Computed values

compound & symmetry & system & theory & work function Φ [eV] \\
\hline
Ti$_7$TaN$_8$ & Fm-3m, cubic & (100) slab, terminated by Ti$_3$TaN$_4$ over Ti$_4$N$_4$ & r2SCAN & 2.8 \\
Fe$_2$Pt$_3$ & Fdd2, orthorhombic & (100) slab, 4.6 Å thick layer & HSE06 & 5.3 \\
La8GeAs3Se4 & R-3m & (10-11) surface, ending in half a plane of La over GeAsSe2, 4 La and As2Se2 & r2SCAN+rVV10 & 2.1 \\
Sm$_5$Tl$_3$ & I4/mcm, tetragonal & (100) slab, terminated by Sm over Tl & r2SCAN & 3.4 \\
ScGe$_2$ & Cmcm, orthorhombic & (010) slab, terminated by half a layer of Ge over Sc & r2SCAN & 4.9 \\
Ag$_4$ZnIn$_2$ & C2/m, monoclinic & (100) slab, 11.9 Å thick layer & PBEsol & 4.0 \\
Heusler Pd2MnGe & Fm-3m & (100) surface, ending in MnGe over 2 Pd & r2SCAN & 3.9 \\
Ca$_3$YZr$_2$N$_6$ & C2/m, monoclinic & (010) slab, 10.0 Å thick layer & r2SCAN & 3.9 \\